Computed values

Within rVV10, Mo2Se3Te (R3m) is found to have a volume of the conventional unit cell (hexagonal axes) of 405.3 Å³, a number of formula units Z of 3 and a volume per atom of 22.52 Å³.